Computed values

AlO$_{6}$Sc$_{3}$ (R$\bar{3}$) by DFT-PBE → magnetic moment per formula unit 0.00 μB